When ClF5 (Pnma) is calculated with r²SCAN, the cell volume is 370.3 Å³ and the number of atoms in the cell is 24. When Ga2TeSe (R3m) is calculated with PBE+D3(BJ), the cell volume (hexagonal axes) is 325.9 Å³ and the number of formula units Z is 3. When Mg2Zn2S3Se (#156) is calculated with PET-MAD-S 1.6 (machine-learned potential), the unit cell volume (8 atoms) is 175.6 Å³. When Ta2Cr2C3 (#12) is calculated with r²SCAN, the cell volume V is 154.8 Å³ and the number of formula units Z is 2. When Ca3LaFe8As8 (#16) is calculated with r²SCAN, the unit cell volume (Z = 1) is 375.0 Å³. We ran r²SCAN+D3(BJ) on Ti3S5Se (P3m1) and found that its volume of the unit cell is 176.0 Å³ and its number of formula units Z is 1. We ran r²SCAN on Bi2B3O6(PO4) (P1) and found that its unit cell volume (Z = 1) is 198.9 Å³ and its volume per atom is 12.43 Å³. We ran PET-MAD-S 1.6 (machine-learned potential) on Ti (#229) and found that its cell volume is 34.64 Å³ and its number of atoms in the cell is 2. We ran SevenNet-l3i5 (machine-learned potential) on NbZrN (#129) and found that its unit-cell volume (6 atoms) is 88.63 Å³. When GeC4Si3 (#156) is calculated with SevenNet-0 (machine-learned potential), the conventional cell volume is 89.66 Å³ and the number of formula units Z is 1. When Ag2HgGeSe2Te2 (#42) is calculated with PET-OMAD-S (machine-learned potential), the volume of the conventional unit cell is 913.8 Å³ and the number of atoms in the cell is 32. When rocksalt NaBr (#225) is calculated with r²SCAN, the unit cell volume (8 atoms) is 208.8 Å³ and the volume per atom is 26.10 Å³.